Calculated properties

According to DFT-r2SCAN, the barium lanthanum protactinium oxide Ba2LaPaO6 (space group No. 225) has a crystal density of 6.64 g/cm³, an energy relative to competing phases of 85 meV/atom and a cohesive energy of 6.63 eV/atom.
At the DFT-r2SCAN level, RuCs2O4Cl2 (space group No. 160) shows a crystal density of 3.08 g/cm³, an energy relative to competing phases of 55 meV/atom and a cohesive energy of 3.75 eV/atom.
At the r2SCAN+U level, Rb3K2Fe2F9 (space group C2/c) shows a crystal density of 3.70 g/cm³ and an energy relative to competing phases of 25 meV/atom.
According to r2SCAN+rVV10, BSCl (space group No. 14) has a crystal density of 2.50 g/cm³, an energy relative to competing phases of 37 meV/atom and a cohesive energy of 4.31 eV/atom.
At the DFT-r2SCAN level, RbMnAs (space group P4/nmm) shows a crystal density of 4.44 g/cm³, an energy relative to competing phases of -137 meV/atom and a cohesive energy of 2.94 eV/atom.
At the DFT-r2SCAN level, BaAl2O7B2 (space group No. 8) (spin-restricted) shows a crystal density of 3.05 g/cm³ and a cohesive energy of 6.50 eV/atom.
At the DFT-PBE level, 2H-NbLiS2 (space group No. 194) shows a crystal density of 4.27 g/cm³, an energy relative to competing phases of -53 meV/atom and a cohesive energy of 5.02 eV/atom.
At the DFT-r2SCAN level, C14 Laves phase Fe2Ti shows a crystal density of 6.64 g/cm³, an energy relative to competing phases of 7 meV/atom, a cohesive energy of 4.88 eV/atom and a DOS at the Fermi level of 0.51 per eV per atom.
At the DFT-r2SCAN level, the Au-In compound AuIn2 (space group No. 139) shows a crystal density of 9.41 g/cm³, a cohesive energy of 2.93 eV/atom and a DOS at the Fermi level of 0.314 per eV per atom. Measurements on AuIn2 (Fm-3m) find a density of 10.3 g/cm³.
According to r2SCAN+rVV10, Ir2TlTe2Cl3 (space group No. 63) has a crystal density of 8.00 g/cm³, an energy relative to competing phases of 71 meV/atom and a cohesive energy of 3.94 eV/atom.
According to DFT-r2SCAN, potassium metaphosphate (space group No. 57) has a crystal density of 2.81 g/cm³ and a cohesive energy of 4.98 eV/atom. When KPO3 (phase not stated) is measured, the density is 2.39 g/cm³.
At the DFT-PBE level, the barium samarium bismuth oxide Ba2SmBiO6 (space group No. 14) shows a crystal density of 7.22 g/cm³ and an energy relative to competing phases of -69 meV/atom.
According to rev-vdW-DF2, the indium rhodium chloride InRhCl6 (space group No. 149) has a crystal density of 3.60 g/cm³ and an energy relative to competing phases of -2 meV/atom.
According to r2SCAN+U, the lithium copper iron oxide Li7CuFe2O10 (space group No. 2) has a crystal density of 3.84 g/cm³ and an energy relative to competing phases of -2 meV/atom.
According to r2SCAN+rVV10, cesium silver bismuth bromide (space group No. 225) has a crystal density of 4.97 g/cm³, an energy relative to competing phases of -5 meV/atom and a cohesive energy of 2.92 eV/atom.
At the DFT-r2SCAN level, the titanium beryllium phosphide TiBeP (space group No. 189) shows a crystal density of 4.05 g/cm³, an energy relative to competing phases of 153 meV/atom, a cohesive energy of 4.69 eV/atom and a DOS at the Fermi level of 0.58 per eV per atom.
According to r2SCAN+rVV10, Ti3O4F4 (space group No. 115) has a crystal density of 3.77 g/cm³, an energy relative to competing phases of 45 meV/atom and a cohesive energy of 6.18 eV/atom.
According to r2SCAN+rVV10, the bismuth zirconium sulfide Bi2Zr5S13 (space group No. 166) has a crystal density of 4.52 g/cm³, an energy relative to competing phases of 37 meV/atom and a cohesive energy of 5.17 eV/atom.
At the DFT-r2SCAN level, AuSnSb (space group P213) shows a crystal density of 9.70 g/cm³, an energy relative to competing phases of 13 meV/atom, a cohesive energy of 3.18 eV/atom and a DOS at the Fermi level of 0.32 per eV per atom.
According to DFT-PBE, Co4YB3C (space group No. 11) has a crystal density of 7.13 g/cm³, an energy relative to competing phases of 57 meV/atom, a cohesive energy of 6.02 eV/atom and a DOS at the Fermi level of 0.56 per eV per atom.
According to DFT-r2SCAN, the calcium palladium silicide CaPd2Si (space group No. 166) has a crystal density of 6.02 g/cm³, an energy relative to competing phases of 118 meV/atom, a cohesive energy of 4.47 eV/atom and a DOS at the Fermi level of 0.50 per eV per atom.
According to DFT-r2SCAN, the Cs-La-Bi compound Cs3LaBi2 (space group No. 72) has a crystal density of 4.65 g/cm³, an energy relative to competing phases of 22 meV/atom and a cohesive energy of 2.50 eV/atom.
According to DFT-r2SCAN, Li2MnOS (space group Pmma) has a crystal density of 3.18 g/cm³, an energy relative to competing phases of 12 meV/atom and a cohesive energy of 4.09 eV/atom.
At the DFT-PBE level, the titanium vanadium carbide Ti2VC3 (space group No. 139) shows a crystal density of 5.19 g/cm³, an energy relative to competing phases of 37 meV/atom, a cohesive energy of 7.28 eV/atom and a DOS at the Fermi level of 0.36 per eV per atom.